Sc5Si4 in Pnma by DFT (r2SCAN) (remark: metallic, and in good metals electrons carry most of the heat) => bulk/shear modulus ratio 1.63, longitudinal elastic wave velocity (vl) 7.21 km/s, shear-wave speed cs 4.19 km/s, mean sound velocity vm 4.65 km/s, θ_Debye 519 K, κph,min 1.2 W/(m K)
Mg3Ru2PdSn3 in No. 189 by DFT (r2SCAN) => single-crystal elastic constant C11 201 GPa, single-crystal elastic constant C12 85.0 GPa, single-crystal elastic constant C13 76.5 GPa, single-crystal elastic constant C33 153 GPa, single-crystal elastic constant C44 38.8 GPa
SrPdAu4 in P-6m2 by PET-MAD-S 1.6 (machine-learned potential) => stiffness matrix element C44 35.48 GPa, Poisson's ratio νH in the Hill approximation 0.355, longitudinal wave speed cL in a polycrystal 3.325 km/s, polycrystalline transverse sound velocity 1.575 km/s, Debye characteristic temperature from elastic data 191.5 K
C18H12CuKN2O2 in No. 2 by r2SCAN+rVV10 shifted to the HSE06 gap => calculated onset–gap separation (E_onset − E_gap) 0.04 eV, absorption threshold for vertical transitions at α = 10 μm⁻¹ 2.35 eV, direct-transition absorption coefficient α(589 nm) 0.00 per μm, photovoltaic efficiency limit of a 0.5 μm film from direct optical transitions 15.2 %
Zr4Sn in No. 74 by DFT (r2SCAN) => average net Bader charge per Zr atom 0.38 e, average net Bader charge per Sn atom -1.51 e
InSb2Te in No. 12 by r2SCAN+rVV10 => calculated band-gap energy 0.00 eV
SrAlO(BO3) in No. 56 by DFT (r2SCAN) => specific heat at constant volume at 298 K 0.598 J g⁻¹ K⁻¹
HfPdAs2 in No. 129 by DFT (r2SCAN) => ΔEf -0.68 eV atom⁻¹